Simulation summary

Task: estimate the hybrid DFT (HSE06) result for zinc blende Si0.5Ge0.5 (+1% uniaxial deformation along [001]).
Answer: average electron effective mass 0.26 m_e

Task: estimate the r2SCAN+rVV10 with HSE06 band edges result for ScPtSb(110) (F-43m) grown on KCl(100) (Fm-3m), lattice match 3.
Answer: VBO (ScPtSb − KCl) 5.01 eV and CBO (ScPtSb − KCl) -0.806 eV

Task: estimate the DFT (r2SCAN) result for SnAu4Mn (P4/mmm, #123).
Answer: modulus of elasticity in shear 23.9 GPa, Young's modulus of elasticity 67.1 GPa, lateral contraction ratio ν 0.40, ρ 14.4 g/cm^3, B 113 GPa and universal elastic anisotropy index 2.5

Q: What does r2SCAN+rVV10 give for C20H28N2O10 (P-1, #2)?
A: The electron effective mass along a direction 15° from [100] is 4.3 m_e and the electron m* at 7° relative to [110] is 7.5 m_e.

Q: What does r2SCAN shifted to the HSE06 gap give for orthorhombic indium tungstate?
A: The photon energy hν at the 1 per micron onset of direct absorption is 6.25 eV, the calculated onset energy in excess of the band gap E_g is 0.10 eV, the photon energy hν at the 10 per micron onset of direct absorption is 6.53 eV, the α_dir(589 nm) is 0.00 per μm and the maximum theoretical PV efficiency for a 0.5-micrometer-thick absorber (direct absorption only) is 0.0 %.

Task: estimate the DFT (r2SCAN) result for the anatase-type TaNO (110) surface (9.7 Å thick film).
Answer: surface electron affinity χ 4.11 eV

Task: estimate the DFT (r2SCAN) result for GaNiNb6 (Pm-3, #200).
Answer: modulus of elasticity in shear 79.7 GPa, Young's modulus of elasticity 209 GPa, lateral contraction ratio ν 0.31, ρ 8.50 g/cm^3, B 181 GPa and universal elastic anisotropy index 0.43

Task: estimate the DFT (r2SCAN) result for BaBr2·2H2O (C2/c, #15).
Answer: vibrational Helmholtz free energy at 50 K 156 meV/atom, vibrational Helmholtz free energy at 100 K 152 meV/atom, vibrational Helmholtz free energy at 200 K 137 meV/atom, vibrational Helmholtz free energy at 298 K 115 meV/atom, vibrational Helmholtz free energy at 600 K 17 meV/atom and vibrational Helmholtz free energy at 1000 K -160 meV/atom